- Ba2In2PSn2 (space group C2/m): DFT-r2SCAN atomic volume 32.1 Å^3/atom
- BL Bi2Te3: r2SCAN+rVV10 (remark: this method failed a lab check: work of separation) reversible work of separation per unit interface area 0.300 J m⁻²
- L12 Rh3Ti, Cu_{Rh}, substituted fraction x = 1/24: MACE-MPA-0 (machine-learned potential) energy of substitution 0.30 eV
- Cd4S4SeZn (space group P1): SevenNet-0+D3(BJ) (machine-learned potential) formation energy from the elements -0.69 eV/atom
- Mo3O12Y2 (space group P-421m), Co_{Mo}, 4e (0.21, 0.71, 0.64): DD-RSH-CAM (2−/3−) charge transition level above the VBM 4.91 eV, (2−/3−) charge transition level below the CBM 2.14 eV
- Cu2GeS3TeZn (space group Cm), (20-1) surface plane, outermost layer Ge, subsurface 2 S, from the bulk band edges: DFT-HSE06 VBM depth below vacuum 5.60 eV
- Ag3Mg2BiO6 (space group C2/m): MACE-MPA-0 (machine-learned potential) lowest ω_opt(Γ) (< 0 if imaginary) 46.22 cm^-1
- As2Ba2Fe (space group Ibam): r2SCAN+rVV10 elastic stiffness constant C11 73.8 GPa, elastic stiffness constant C12 28.5 GPa, elastic stiffness constant C13 26.1 GPa, elastic stiffness constant C22 80.8 GPa, elastic stiffness constant C23 16.9 GPa, elastic stiffness constant C33 88.5 GPa